Calculated properties

r2SCAN+rVV10 run on TaNbS2Se2 in P3m1 finished: volume of the unit cell = 126.9 Å³, number of formula units Z = 1